Computed values

According to r2SCAN+rVV10, Ba1 Ge1 Se4 Sr1 (P21/m) has a rigidity modulus of 14.9 GPa, a Young's modulus of 39.1 GPa, a Poisson ratio of 0.31, a calculated density of 4.93 g cm⁻³, a K of 34.0 GPa and a universal anisotropy factor AU of 3.2.

At the r2SCAN meta-GGA level, Ba1 Fe2 P2 (I4/mmm) shows an average frequency weighted by the Ba partial VDOS of 83 cm⁻¹, an average frequency weighted by the Fe partial VDOS of 206 cm⁻¹ and an average frequency weighted by the P partial VDOS of 272 cm⁻¹.

According to r2SCAN+U, Sr2CoWO6 (strontium cobalt tungstate) (P21/c) (evaluated at temperature T = 600 K) has a κL ∥ a (within one 100 nm grain) of 1.8 W/(m·K), an intragranular κ_lat along the b axis (grain size 100 nm) of 1.7 W/(m·K) and a κL along c in a single 100 nm grain of 1.8 W/(m·K).

At the r2SCAN+U level, Mg3Ni5O8 (R-3m) (at 300 K) shows a lattice thermal conductivity (kL) of 22 W/(m·K), an isotopically pure κph of 22 W/(m·K), a phonon thermal conductivity κph in grains of size 100 nm of 11 W/(m·K), a phonon thermal diffusivity Dph of 6.2 mm²/s, a constant-volume heat capacity of 3.51 MJ/(m³ K) and an anharmonic linewidth/frequency (heat-capacity-weighted, %) of 1.2.